Computed values

| Formula | Symmetry | Case | Functional | Lowest ω_opt(Γ) (< 0 if imaginary) [cm^-1] |
|---|---|---|---|---|
| NiPt₂CoSi₂ | #160 | +1.5% biaxial strain in the (0001) plane, other dimensions held | DFT-r2SCAN | 93.74 |